Calculated properties

compound; space group; method; remark; result
Mo1 O5 Zn2; C2; CHGNet 0.3.0 (machine-learned potential); -; "unit cell volume 204.1 Å³; number of atoms in the cell 16"
Co4 Hf3 Ni4 Zn4 Zr1; P-43m; PET-OMat-S (machine-learned potential); -; "unit cell volume 221.1 Å³; number of formula units Z 1"
Nb1 S4 Ti1; P-1; rev-vdW-DF2; -; "unit cell volume 114.1 Å³; number of atoms in the cell 6"
Au1 Cu4 In1; Cmmm; PBEsol; -; "unit cell volume 165.0 Å³; number of formula units Z 2"
Al2Si2S3O3; P1; SevenNet-l3i5 (machine-learned potential); -; "unit cell volume 147.4 Å³; number of atoms in the cell 10; volume per atom 14.74 Å³"
Al2 Ca3 P4; C2/c; r²SCAN; -; "unit cell volume 801.4 Å³; number of formula units Z 4"
indium monoiodide (InI); Fm-3m; PBEsol; -; "unit cell volume 314.6 Å³; number of formula units Z 4; volume per atom 39.33 Å³"
Au4 Mg3; I4/mmm; r²SCAN; -; unit cell volume (14 atoms) 245.0 Å³
arsenic(V) fluoride (AsF5); I4/m; SevenNet-l3i5+D3(BJ) (machine-learned potential); -; unit cell volume (Z = 2) 168.0 Å³
F1 H1 O1 Sr1; P63mc; WC; -; unit cell volume (8 atoms) 103.9 Å³
B1 La2 N3 Zn2; Immm; r²SCAN; -; unit cell volume (Z = 20) 2598 Å³
B2 CuPd; Pm-3m; MEAM (force field); -; unit cell volume (Z = 1) 25.41 Å³
Gd1 Ge2 Ir1; Immm; r²SCAN; -; "unit cell volume (32 atoms) 613.8 Å³; volume per atom 19.18 Å³"
plutonium(III) fluoride (PuF3); P63/mmc; SevenNet-l3i5 (machine-learned potential); -; unit cell volume (Z = 2) 107.2 Å³
GdOSe; I4/mmm; r²SCAN; -; "unit cell volume (12 atoms) 239.3 Å³; volume per atom 19.94 Å³"
sodium aluminum iodide (NaAlI4); I-4; r2SCAN+D3(BJ); doubtful: it relaxed to a cell whose proportions differ from the given one's by over 8%; unit cell volume (Z = 2) 530.6 Å³
ordered InAl0.5Ga0.5O3; Cm; SevenNet-0 (machine-learned potential); -; "unit cell volume 246.6 Å³; number of atoms in the cell 20"
ordered Y3AsTe0.5Se1.5; C2/m; r2SCAN+rVV10; -; unit cell volume (24 atoms) 596.2 Å³
Ni2 Ta1 Ti1; P4/mmm; TM; -; "unit cell volume 54.95 Å³; number of formula units Z 1"
Ag1 Ni1 Pt1 W1; I-4m2; optB86b-vdW; -; unit cell volume (8 atoms) 115.5 Å³
CsAsSeS5; P21/m; r2SCAN+rVV10; -; "unit cell volume 460.5 Å³; number of formula units Z 2"
ordered AuCl0.5I0.5; P4mm; r2SCAN+D4; -; unit cell volume (4 atoms) 104.3 Å³
Gd2 Mg1 Th1; P4/mmm; r²SCAN; -; unit cell volume (Z = 1) 120.2 Å³
Ba1 Rh2 Sn1; R-3m; SG4; -; unit cell volume (hexagonal axes, Z = 3) 293.9 Å³